HoErWB6 (Pbam) | r²SCAN+rVV10 (remark: 4f moments left out) | total magnetic moment: 0.00 μB per formula unit
BaAl4 (I4/mmm) | DFT (r2SCAN) | total magnetic moment: 0.00 μB per formula unit
Nb3N2 (Immm) | rev-vdW-DF2 | total magnetic moment: 0.00 μB per formula unit
Pd2NiAu (R-3m) | PBEsol+SOC | total magnetic moment: 1.24 μB per formula unit
PdGa5 (I4/mcm) | DFT (PBEsol) | total magnetic moment: 0.00 μB per formula unit
Cs2LaV2O7 (P-1) | PBE+U (remark: another spin order may be lower) | total magnetic moment: 1.00 μB per formula unit
Mn2FeNi (P4mm) | DFT (r2SCAN) (remark: other calculations of this phase find no net moment) | total magnetic moment: 8.99 μB per formula unit
La16Bi16O47Se (P1) | B3LYP | total magnetic moment: 0.00 μB per formula unit
SnGe3O8 (Immm) | hybrid DFT (HSE06) | total magnetic moment: 0.00 μB per formula unit
Rb2MnHgF6 (Fm-3m) | vdW-DF-cx (remark: other calculations of this phase find no net moment) | total magnetic moment: 4.87 μB per formula unit
Ag2NbSbO6 (R3) | DFT (r2SCAN) | total magnetic moment: 0.00 μB per formula unit
Mg2Ta2V2O9 (P-3c1) | DFT (r2SCAN) | total magnetic moment: 0.00 μB per formula unit
MgHfO3 (Pnma) | DFT (r2SCAN) | total magnetic moment: 0.00 μB per formula unit
Sc2SbO (Pmmn) | DFT (r2SCAN) | total magnetic moment: 0.00 μB per formula unit
YNiMn2O6 (Pc) | r²SCAN+U | total magnetic moment: 5.0 μB per formula unit
InTa3O9 (P-1) | DFT (r2SCAN) | total magnetic moment: 0.00 μB per formula unit